hybrid DFT (HSE06) run on LaPdAuSn in P-3m1 finished: theoretical bandgap = 0.00 eV
HSEsol run on CuGaTeS in Cc, monoclinic finished: theoretical bandgap = 1.71 eV
hybrid DFT (HSE06) run on ordered Mg0.2Zn0.8Se0.4Te0.6 in R3m, rhombohedral, +1% axial strain in the [11-20] direction finished: theoretical bandgap = 1.57 eV
hybrid DFT (HSE06) run on Co3PdNi2 in Amm2, orthorhombic finished: theoretical bandgap = 0.00 eV